First-principles data

tetragonal LiS2Sb [P4/mmm, #123] by HSE06 → density 4.07 g/cm³